| crystal | symmetry | method | result |
|---|---|---|---|
| Fe$_2$MnV$_3$ | P4/mmm, no. 123 | r2SCAN + SOC | anisotropy constant K 0.065 MJ/m³; magneto-crystalline anisotropy energy E$_{MCA}$ 0.0053 meV per magnetic atom; anisotropy field B$_a$ 0.59 T; dimensionless magnetic hardness (κ) 1.02; upper bound on (BH)_max 16 kJ/m³; spin-only saturation magnetization μ₀M_s 0.28 T |
| Pd$_9$Fe$_2$Sc | P4/mmm, no. 123 | r2SCAN + SOC | anisotropy constant K -0.077 MJ/m³; magneto-crystalline anisotropy energy E$_{MCA}$ -0.043 meV per magnetic atom; spin-only saturation magnetization μ₀M_s 0.57 T |
| BaMnZnP | P4/nmm | r2SCAN + SOC | anisotropy constant K 0.22 MJ/m³; magneto-crystalline anisotropy energy E$_{MCA}$ 0.13 meV per magnetic atom |
| IrCoMnNb | Pmmm, no. 47 | r2SCAN + SOC | anisotropy constant K 3.07 MJ/m³; magneto-crystalline anisotropy energy E$_{MCA}$ 0.56 meV per magnetic atom; anisotropy field B$_a$ 6.7 T; dimensionless magnetic hardness (κ) 1.71; upper bound on (BH)_max 263 kJ/m³; spin-only saturation magnetization μ₀M_s 1.15 T |
| PdCo$_2$Ta | P4/mmm, no. 123 | r2SCAN + SOC | anisotropy constant K 0.41 MJ/m³; magneto-crystalline anisotropy energy E$_{MCA}$ 0.067 meV per magnetic atom; spin-only saturation magnetization μ₀M_s 0.20 T |
| ScV2Ru3 | P4/mmm | r2SCAN + SOC | anisotropy constant K 0.023 MJ/m³; magneto-crystalline anisotropy energy E$_{MCA}$ 0.0063 meV per magnetic atom; spin-only saturation magnetization μ₀M_s 0.08 T |
| NbCoPt6 | C2/m | r2SCAN + SOC | anisotropy constant K 2.45 MJ/m³; magneto-crystalline anisotropy energy E$_{MCA}$ 1.9 meV per magnetic atom; anisotropy field B$_a$ 25 T; dimensionless magnetic hardness (κ) 7.25; upper bound on (BH)_max 12 kJ/m³; spin-only saturation magnetization μ₀M_s 0.24 T |
| Ir$_2$Rh$_9$Fe | P4/mmm, no. 123 | r2SCAN + SOC | anisotropy constant K 0.65 MJ/m³; magneto-crystalline anisotropy energy E$_{MCA}$ 0.67 meV per magnetic atom |
| Al$_2$Pt$_9$Mn | P4/mmm, no. 123 | r2SCAN + SOC | anisotropy constant K -0.63 MJ/m³; magneto-crystalline anisotropy energy E$_{MCA}$ -0.70 meV per magnetic atom; spin-only saturation magnetization μ₀M_s 0.30 T |
| CrMgO$_3$ | Pnma, no. 62 | r2SCAN + SOC | anisotropy constant K 0.12 MJ/m³; magneto-crystalline anisotropy energy E$_{MCA}$ 0.035 meV per magnetic atom; spin-only saturation magnetization μ₀M_s 0.50 T |
| CrWY$_2$C$_3$ | Cm, no. 8 | r2SCAN + SOC | anisotropy constant K 0.50 MJ/m³; magneto-crystalline anisotropy energy E$_{MCA}$ 0.31 meV per magnetic atom; spin-only saturation magnetization μ₀M_s 0.11 T |
| GaCo$_6$La$_{12}$ | Im$\bar{3}$, no. 204 | r2SCAN + SOC | anisotropy constant K 0.092 MJ/m³; magneto-crystalline anisotropy energy E$_{MCA}$ 0.050 meV per magnetic atom |
| Al$_2$Fe$_3$W | P4/mmm, no. 123 | r2SCAN + SOC | anisotropy constant K 2.33 MJ/m³; magneto-crystalline anisotropy energy E$_{MCA}$ 0.37 meV per magnetic atom |
| ScMo2Fe9 | R-3m | r2SCAN + SOC | anisotropy constant K -0.76 MJ/m³; magneto-crystalline anisotropy energy E$_{MCA}$ -0.084 meV per magnetic atom; spin-only saturation magnetization μ₀M_s 1.49 T |
| Na2Mn(AsO4)(CO3) | P21/m | r2SCAN + SOC | anisotropy constant K 0.43 MJ/m³; magneto-crystalline anisotropy energy E$_{MCA}$ 0.43 meV per magnetic atom; anisotropy field B$_a$ 3.7 T; dimensionless magnetic hardness (κ) 2.52; upper bound on (BH)_max 17 kJ/m³; spin-only saturation magnetization μ₀M_s 0.29 T |
| Cr3PtN | P-4m2 | r2SCAN + SOC | anisotropy constant K 11.4 MJ/m³; magneto-crystalline anisotropy energy E$_{MCA}$ 1.5 meV per magnetic atom |
| Ga$_3$Mn$_2$Nb$_3$ | Immm, no. 71 | r2SCAN + SOC | anisotropy constant K 0.46 MJ/m³; magneto-crystalline anisotropy energy E$_{MCA}$ 0.18 meV per magnetic atom |
| Ga$_8$MnSc$_2$ | P4/mmm, no. 123 | r2SCAN + SOC | anisotropy constant K -0.13 MJ/m³; magneto-crystalline anisotropy energy E$_{MCA}$ -0.15 meV per magnetic atom |
| IrCrYO$_6$ | P$\bar{3}$1c, no. 163 | r2SCAN + SOC | anisotropy constant K 14.3 MJ/m³; magneto-crystalline anisotropy energy E$_{MCA}$ 4.9 meV per magnetic atom |
| RhMn$_4$Hf$_5$ | P4/mmm, no. 123 | r2SCAN + SOC | anisotropy constant K -1.02 MJ/m³; magneto-crystalline anisotropy energy E$_{MCA}$ -0.53 meV per magnetic atom |
| MnFe7 | I4/mmm | r2SCAN + SOC | anisotropy constant K 0.18 MJ/m³; magneto-crystalline anisotropy energy E$_{MCA}$ 0.014 meV per magnetic atom; anisotropy field B$_a$ 0.17 T; dimensionless magnetic hardness (κ) 0.18; upper bound on (BH)_max 343 kJ/m³; spin-only saturation magnetization μ₀M_s 2.65 T |
| V4CoPt5 | Pmmm | r2SCAN + SOC | anisotropy constant K 1.83 MJ/m³; magneto-crystalline anisotropy energy E$_{MCA}$ 0.32 meV per magnetic atom |
| Fe3InSn5 | P6/mmm | r2SCAN + SOC | anisotropy constant K -0.71 MJ/m³; magneto-crystalline anisotropy energy E$_{MCA}$ -0.30 meV per magnetic atom; spin-only saturation magnetization μ₀M_s 0.43 T |
| Pt$_2$Rh$_5$Ni$_2$ | C2/m, no. 12 | r2SCAN + SOC | anisotropy constant K 2.01 MJ/m³; magneto-crystalline anisotropy energy E$_{MCA}$ 0.22 meV per magnetic atom; anisotropy field B$_a$ 8.8 T; dimensionless magnetic hardness (κ) 2.78; upper bound on (BH)_max 65 kJ/m³; spin-only saturation magnetization μ₀M_s 0.57 T |
| Ni2CrSe6 | C2/m | r2SCAN + SOC | anisotropy constant K 0.14 MJ/m³; magneto-crystalline anisotropy energy E$_{MCA}$ 0.15 meV per magnetic atom; spin-only saturation magnetization μ₀M_s 0.17 T |
| Fe$_2$SrC$_2$ | I4/mmm, no. 139 | r2SCAN + SOC | anisotropy constant K 0.50 MJ/m³; magneto-crystalline anisotropy energy E$_{MCA}$ 0.10 meV per magnetic atom |
| Fe$_2$CsS$_3$ | Cmcm, no. 63 | r2SCAN + SOC | anisotropy constant K 0.096 MJ/m³; magneto-crystalline anisotropy energy E$_{MCA}$ 0.044 meV per magnetic atom |
| CuFe2Rh3S8 | R3m | r2SCAN + SOC | anisotropy constant K 0.095 MJ/m³; magneto-crystalline anisotropy energy E$_{MCA}$ 0.071 meV per magnetic atom |
| Fe$_5$As | Cmmm, no. 65 | r2SCAN + SOC | anisotropy constant K 0.93 MJ/m³; magneto-crystalline anisotropy energy E$_{MCA}$ 0.086 meV per magnetic atom; dimensionless magnetic hardness (κ) 0.51; upper bound on (BH)_max 893 kJ/m³; spin-only saturation magnetization μ₀M_s 2.12 T |
| Cr$_5$InSe$_8$ | Cm, no. 8 | r2SCAN + SOC | anisotropy constant K 0.064 MJ/m³; magneto-crystalline anisotropy energy E$_{MCA}$ 0.024 meV per magnetic atom; spin-only saturation magnetization μ₀M_s 0.57 T |
| Ir$_3$Fe$_5$ | Cmmm, no. 65 | r2SCAN + SOC | anisotropy constant K 2.72 MJ/m³; magneto-crystalline anisotropy energy E$_{MCA}$ 0.36 meV per magnetic atom; anisotropy field B$_a$ 3.3 T; dimensionless magnetic hardness (κ) 0.90; upper bound on (BH)_max 830 kJ/m³; spin-only saturation magnetization μ₀M_s 2.04 T |
| Ti2TaFe3 | P4/mmm | r2SCAN + SOC | anisotropy constant K 2.70 MJ/m³; magneto-crystalline anisotropy energy E$_{MCA}$ 0.46 meV per magnetic atom |